Compound, Space group, Functional, Result
MgMoN2, P63mc, vdW-DF3-opt1, cell volume V 86.12 Å³; number of formula units Z 2; volume per atom 10.77 Å³
NiCuSn4, P4/mmm, r2SCAN meta-GGA, cell volume (6 atoms) 126.8 Å³
In3Al3P5N, P3m1, MS-B86bl, volume of the conventional unit cell 259.0 Å³; number of formula units Z 1
Zr4S5Se3, Pm, rVV10, volume of the conventional unit cell 291.7 Å³; number of formula units Z 1
PbZnSTe, P4/mmm, DFT (PBEsol), cell volume 99.12 Å³; number of formula units Z 1
LaCu2AsP, I4mm, DFT-LDA, conventional cell volume 168.2 Å³; number of atoms in the cell 10
2H-NbS2, P63/mmc, r2SCAN+D3(BJ), cell volume V (6 atoms) 117.5 Å³
monoclinic TiO, C2/m, DFT (PBE), unit cell volume 217.3 Å³; number of atoms in the cell 20; volume per atom 10.86 Å³